tetragonal dimanganese antimonide; optB88-vdW; spin magnetic moment of Mn: 3.31 μB [lab value: ordered moment 2.1 μB (Cu2Sb type, for Mn, Mn1 site, antiparallel to Mn2)]